Within r2SCAN with HSE06 band edges, a vacancy on the O sublattice in BaGe₄O₉ [P321] (Wyckoff site 6g, x = 0.25, y = 0.51, z = 0.33) (remark: further charges may be stable; The perfect crystal gains by a distortion that a defect or a carrier set off in another calculation, so it is probably unstable at 0 K, and these numbers are for the undistorted form) is found to have a zero-phonon energy for electron capture at a centre of charge +1 of 2.73 eV, a relaxation energy for electron capture in charge state +1 of 1.60 eV, an avg. phonon energy (e⁻ capture at q = +1) of 49 meV, a Huang–Rhys factor (lower bound) for electron capture in the +1 charge state of 32.5, a classical NMP barrier (e⁻ capture, initial charge state +1) of 0.20 eV and an Eem (radiative e⁻ capture, initial charge +1) of 1.14 eV.